HSE06 run on Zn3Au2Nb (P4/mmm) finished: calculated electronic band gap = 0.00 eV
r²SCAN run on ScNiCeSe3 (Cmcm) finished: Ce 5d partial density of states at the Fermi level per eV per Ce atom = 0.028, Ce 4f partial density of states at the Fermi level per eV per Ce atom = 0.029, Ni 3d partial density of states at the Fermi level per eV per Ni atom = 0.047, Sc 3d partial density of states at the Fermi level per eV per Sc atom = 0.052, Se 4p partial density of states at the Fermi level per eV per Se atom = 0.006
r²SCAN run on BiGa2Ba5 (I4/mcm) finished: Ba 5d partial density of states at the Fermi level per eV per Ba atom = 0.42, Ga 4s partial density of states at the Fermi level per eV per Ga atom = 0.018, Ga 4p partial density of states at the Fermi level per eV per Ga atom = 0.50, Bi 6s partial density of states at the Fermi level per eV per Bi atom = 0.003, Bi 6p partial density of states at the Fermi level per eV per Bi atom = 0.054
r²SCAN run on TiSc3C2S2 (P3m1) finished: VLT (10 nm film) = 33 %, spectral width of the indefinite-permittivity range = 0.27 eV, ⟨ε2^inter⟩ (800–2500 nm) = 4.9
HSE12s run on MgCl2 (magnesium dichloride), ultrathin sheet, both in-plane lattice constants changed by +0.5% finished: lowest Γ-point phonon frequency excluding acoustic modes (imaginary reported as negative) = 156.5 cm-1
HSE06 + spin-orbit coupling run on Ag3TaSe2S2 (Cmm2), electrons finished: thermoelectric power at room temperature and a carrier density of 1e+18 cm⁻³ = -589 μV K⁻¹, thermoelectric power at room temperature and a carrier density of 1e+19 cm⁻³ = -395 μV K⁻¹, thermoelectric power at room temperature and a carrier density of 1e+20 cm⁻³ = -226 μV K⁻¹, thermoelectric power at room temperature and a carrier density of 1e+21 cm⁻³ = -79 μV K⁻¹
r²SCAN+rVV10 run on CuAu(101) on Al2O3(100) (β-gallia structure) (remark: this method failed a lab check: a work of adhesion's change between two substrates) finished: reversible work per unit area to separate the interface into two free surfaces = 0.60 J m⁻², Wad (capped at 2γ_metal) = 0.60 J m⁻², wetting angle = 125 °
r²SCAN run on AlPtRuSc (F-43m) finished: compression modulus = 188 GPa
HSE06 + spin-orbit coupling run on Ga4MgYb (P-6m2) finished: S (undoped, 300 K) = -10 μV K⁻¹, S (undoped, 600 K) = -17 μV K⁻¹, S (undoped, 900 K) = -22 μV K⁻¹
r²SCAN run on ZrNi4Ag (F-43m) finished: electron-phonon coupling constant λ = 0.140, mean free path of electrons at room temperature = 10.32 nm
r²SCAN + spin-orbit coupling run on ErAgS2 (I41md) finished: σ/τ (undoped, 900 K) = 0.0024 ×10¹⁸ per Ω m s
GW (G0W0 from r²SCAN) run on ZnMgSi2P4 (I-4) finished: calculated electronic band gap = 2.22 eV
r²SCAN+rVV10 run on As4S5 (tetraarsenic pentasulfide) (P2_1/m) finished: electron effective mass me* along the b direction = 0.32 m₀, effective mass of electrons at an angle of 7° to the crystallographic c axis = 0.95 m₀, effective electron mass at 7° to the a* axis = 2.9 m₀
r²SCAN+U run on V2P3O12 (P-1) (remark: without LO-TO splitting) finished: highest-frequency Γ mode without LO–TO splitting = 1210 cm-1
PBEsol run on AlB2-type hafnium diboride, uniaxially strained by +2% along [1-100], zero transverse strain (remark: without LO-TO splitting) finished: highest-frequency Γ mode without LO–TO splitting = 806 cm-1
r²SCAN run on Ga4CuIr (I4_1/amd) finished: Fermi-level density of states g(EF) in the presence of SOC = 0.37 per eV per atom
r²SCAN run on V1−xFex (x = 0.25) (Im-3m), substitutionally disordered alloy finished: heat of formation = -0.04 eV per atom
r²SCAN run on IrNd3O7 (Pm), 193Ir Mössbauer spectrum finished: Ir isomer shift relative to Ir metal = -0.13 mm/s
r²SCAN run on In2Au7Ge2 (C2/m) finished: heat of formation = -0.06 eV per atom
r²SCAN run on PdW4V5 (P4/mmm) finished: Fermi-level density of states g(EF) in the presence of SOC = 0.80 per eV per atom
PET-OMat-S (machine-learned potential) run on PrTeCl (P4/nmm) finished: heat of formation = -1.95 eV per atom
PBEsol run on Ti2PbO5 (Pmmn) finished: lowest Γ-point phonon frequency excluding acoustic modes (imaginary reported as negative) = 37.90 cm-1, mean electronic dielectric constant ε∞ = 5.244, long-wavelength refractive index n∞ averaged over polarisation directions = 2.290
RPA@r²SCAN run on MgGeTeO6 (P312) finished: heat of formation = -1.86 eV per atom
r²SCAN run on CoLa2N3 (Immm) finished: La 5d partial density of states at the Fermi level per eV per La atom = 0.078, La 4f partial density of states at the Fermi level per eV per La atom = 0.027, Co 3d partial density of states at the Fermi level per eV per Co atom = 0.73, N 2p partial density of states at the Fermi level per eV per N atom = 0.16